| crystal | space group | theory | total magnetic moment [μB/formula unit] |
|---|---|---|---|
| Hg3TaOF5 | Cm | r²SCAN+rVV10 | 0.00 |
| Hf₆Zn₇ | R3̄m, #166 | r²SCAN | 0.00 |
| TiRuO4 | Cmmm | r²SCAN | 0.00 |
| Na2Mn2OSe2 | I4/mmm | r²SCAN+rVV10 | 0.00 |